DFT-r2SCAN predicts that Ga₂RuCa₆ [#189] has a net magnetic moment of 0.0 μB/atom.

DFT-r2SCAN predicts that Be8Ni8Cr14UO40 [P2/m] has a net magnetic moment of 0.2 μB/atom.

DFT-r2SCAN gives paramontroseite vanadium(IV) oxide (ε_biax = +2% in the (001) plane) a net magnetic moment of 0.3 μB/atom.

DFT-HSE06 gives SnLaSbO₆ [#149] a net magnetic moment of 0.0 μB/atom.

DFT-r2SCAN gives La(CN2)Br [P21/m] a net magnetic moment of 0.0 μB/atom.

optB88-vdW gives NiCoV₂Si₂ [#115] (+1% (001) biaxial strain, out-of-plane dimension fixed) (remark: doubtful) a net magnetic moment of 0.1 μB/atom.

DFT-r2SCAN gives Ru₂NbHf [#225] a net magnetic moment of 0.1 μB/atom.

DFT-PBEsol gives Sc₄SiSe₃ [#139] a net magnetic moment of 0.0 μB/atom.

r2SCAN+U predicts that NaPuO₅P [#15] has a net magnetic moment of 0.5 μB/atom.

r2SCAN+U+rVV10 gives Ni₂O₂·H₂O [#2] a net magnetic moment of 0.0 μB/atom.

r2SCAN+U gives MnLiP₄O₁₂ [#1] a net magnetic moment of 0.0 μB/atom.

r2SCAN+U predicts that CoZnSr₂O₄ [#194] has a net magnetic moment of 0.0 μB/atom.